DFT results

[r2SCAN+rVV10] iron(III) oxide-hydroxide (FeO(OH)) (R3m): density = 3.99 g/cm³, energy above competing phases = 67 meV/atom, cohesive energy = 4.66 eV/atom [experiment: FeO(OH) (goethite, Pnma): density 4.37 g/cm³]